Computed values

Calculations on rock-salt TaC (Fm-3m) with DFT (r2SCAN) yield a unit cell volume (Z = 4) of 89.14 Å³.
Calculations on S$_3$TaTeW (P3m1, trigonal) with r²SCAN+D3(BJ) yield a unit-cell volume of 121.7 Å³ and a number of formula units Z of 1.
Calculations on Ga$_3$O$_{12}$Rh$_5$ (P1, triclinic) with DFT (r2SCAN) yield a cell volume V (20 atoms) of 198.2 Å³.
Calculations on GaMg$_2$Pd$_2$Sc (Pmc2$_1$, orthorhombic) with DFT (r2SCAN) yield a volume of the conventional unit cell of 215.5 Å³ and a number of formula units Z of 2.
With rVV10, we obtain for PtPd2Se6 (C2/m) a conventional cell volume (18 atoms) of 382.3 Å³.
With r²SCAN0, we obtain for CsLiSO4 (F-43m) a cell volume (28 atoms) of 467.3 Å³ and a volume per atom of 16.69 Å³.
With hybrid DFT (HSE06), we obtain for NiAs-type MgTe (P63/mmc) a volume of the unit cell of 104.5 Å³, a number of formula units Z of 2 and a volume per atom of 26.12 Å³.
With r²SCAN+rVV10, we obtain for C$_{16}$H$_4$F$_6$P$_2$O$_2$ (P$\bar{1}$, triclinic) a cell volume V (Z = 1) of 346.1 Å³.
With DFT (r2SCAN), we obtain for SnGe2SiO8 (Pm) a cell volume V of 115.3 Å³ and a number of atoms in the cell of 12.
With r²SCAN+D3(BJ), we obtain for NbS$_4$Ta (Pm, monoclinic) a unit cell volume of 116.5 Å³ and a number of atoms in the cell of 6.
With r²SCAN+U, we obtain for BaFe$_2$O$_8$P$_2$ (R$\bar{3}$, rhombohedral) a unit cell volume (hexagonal axes) of 484.4 Å³ and a number of atoms in the cell of 39.
With r²SCAN+rVV10, we obtain for Na2CdSe2 (P-4m2) a unit cell volume (5 atoms) of 132.1 Å³ and a volume per atom of 26.41 Å³.
With DFT (r2SCAN), we obtain for Cu$_4$Ge (P4/nbm, tetragonal) a unit cell volume of 133.8 Å³, a number of formula units Z of 2 and a volume per atom of 13.38 Å³.
With PBE+U, we obtain for Al$_9$Gd$_2$Ir$_2$Rh (Cmcm, orthorhombic) a unit cell volume of 950.3 Å³ and a number of atoms in the cell of 56.
Calculations on CO$_4$Si (C2, monoclinic) with PBE+U yield a unit cell volume of 255.7 Å³ and a number of formula units Z of 4.
With DFT (PBE), we obtain for FeO$_6$RuSb$_2$ (Pmm2, orthorhombic) (remark: doubtful) a cell volume V of 137.4 Å³ and a number of formula units Z of 1.